DFT results

Ba₂InGaO₅ (Cm, No. 8) ((001)-plane biaxial strain: -0.5%) was studied in r²SCAN, where its directionally averaged hole effective mass (harmonic mean) equals 3.143 m0, its E_strained − E_unstrained equals 0.467 meV atom⁻¹ and its mean in-plane stress (negative in compression) equals -0.793 GPa.
The (110) surface of Pd₈Au₂Te (C2/m, No. 12) (t_film = 3.9 Å) was studied in r²SCAN, where its surface energy equals 1.50 J/m2.
An interstitial Cu atom (Cuᵢ) in β-NaBH₄ (P4₂/nmc, No. 137) (at the chemical potential limit most favorable to the defect) was studied in r2SCAN with HSE06 band edges (remark: further charges may be stable), where its defect formation energy at mid-gap equals 1.71 eV.
Ag₂ScSn₃Se₆ (C2/m, No. 12) was studied in r²SCAN, where its orbital-resolved DOS at EF for Ag 4d (eV⁻¹ per Ag atom) equals 0.088, its orbital-resolved DOS at EF for Sc 3d (eV⁻¹ per Sc atom) equals 0.17, its orbital-resolved DOS at EF for Sn 5s (eV⁻¹ per Sn atom) equals 0.18, its orbital-resolved DOS at EF for Sn 5p (eV⁻¹ per Sn atom) equals 0.060 and its orbital-resolved DOS at EF for Se 4p (eV⁻¹ per Se atom) equals 0.24.
Ni₂SiSe₄ (Fd3̄m, No. 227) was studied in r²SCAN, where its bulk modulus B equals 90 GPa.
Within GGA-PBEsol, Sn₄PbSe₅ (I4/m, No. 87) ([100] axis strained uniaxially by -1.2%) is found to have an average volume per atom of 26.6 Å3/atom.
Ca₂Al₃Ge (R3̄m, No. 166) was studied in r²SCAN, where its orbital-resolved DOS at EF for Ca 3d (eV⁻¹ per Ca atom) equals 0.35, its orbital-resolved DOS at EF for Al 3p (eV⁻¹ per Al atom) equals 0.30, its orbital-resolved DOS at EF for Ge 4s (eV⁻¹ per Ge atom) equals 0.024 and its orbital-resolved DOS at EF for Ge 4p (eV⁻¹ per Ge atom) equals 0.30.
Within r²SCAN, BiPdSbO₆ (P3̄1c, No. 163) is found to have an energy spacing of the two uppermost valence bands of 0.16 eV.
Within r2SCAN+rVV10, Si₀.₈₉Al₀.₁₁O₀.₆₆₉N₀.₈₅₁ glass (remark: a learned potential made the glass; this method failed its lab check; its conductivities tend to be low) is found to have a thermal conductivity at 100 K from Allen-Feldman theory of 0.474 W m-1 K-1, a thermal conductivity at 150 K from Allen-Feldman theory of 0.748 W m-1 K-1, a thermal conductivity at 200 K from Allen-Feldman theory of 0.956 W m-1 K-1, a thermal conductivity at 250 K from Allen-Feldman theory of 1.11 W m-1 K-1, a thermal conductivity at 400 K from Allen-Feldman theory of 1.39 W m-1 K-1 and a thermal conductivity at 500 K from Allen-Feldman theory of 1.49 W m-1 K-1.
Holes in ZnInPS (R3m) was studied in HSE06+SOC, where its max. power factor/τ (Seebeck magnitude ≥ 100 μV/K, T = 300 K) equals 9.0 ×10¹⁰ W/(m K² s).
Within r²SCAN, Sr₂CaPd₄Ga₃ (P4̄m2, No. 115) is found to have a real part of the dielectric function at 633 nm of -7.7 and an absorptive part ε2 of the complex permittivity for 633 nm light of 10.
Within r²SCAN, YAuS₂ (Pnma, No. 62) is found to have an EFG Vzz (Y) of 1.64 ×10²¹ V/m² and a ηQ(Y) of 0.22.
A N-on-O substitution (N(O)) in K₂ZrGe₂O₇ (C2/c, No. 15) (Wyckoff position 4e at (0, 0.14, 0.25)) was studied in HSE (remark: further charges may be stable), where its charge-state transition level (0/3+) referenced to the VBM equals 1.67 eV, its charge-state transition level (0/3+) under the CBM equals 4.27 eV, its charge-state transition level (-/0) referenced to the VBM equals 2.36 eV and its charge-state transition level (-/0) under the CBM equals 3.58 eV.
Within r2SCAN+rVV10 shifted to the HSE06 gap, Ba₂ScCl₇ (P2₁/c, No. 14) is found to have a refractive index n at 36° from [100] (λ = 589 nm) of 1.81, a refractive index at 589 nm at 42° to the c axis of 1.83 and an index of refraction for b-polarized light (589 nm) of 1.83.
Within the RPA on a second structure type (on r2SCAN's orbitals), CaCl₂ (P4₂/mnm, No. 136) (type: fluorite) is found to have a fluorite-phase relative energy ΔE (RPA) of 31 meV atom⁻¹ and a magnitude of the energy difference from the fluorite phase (RPA) of 31 meV atom⁻¹.
Within r2SCAN+rVV10 with HSE06 band edges, antimonene on ZrNBr (remark: this method failed a lab check: barrier for holes) is found to have a VBO (ZrNBr − antimonene) of -2.181 eV.